| Crystal | Space group | Theory | Result |
|---|---|---|---|
| CdHg₂MgS₄ | I4̄2m | DFT-r2SCAN | hole Fröhlich mass 0.66 mₑ; Fröhlich-model mass m* of conduction electrons 0.14 mₑ |
| PbTi3O7 | P21/m | DFT-r2SCAN | hole Fröhlich mass 3.7 mₑ |
| Sr2MgSb2 | Cmc21 | DFT-r2SCAN | hole Fröhlich mass 0.60 mₑ; Fröhlich-model mass m* of conduction electrons 0.37 mₑ |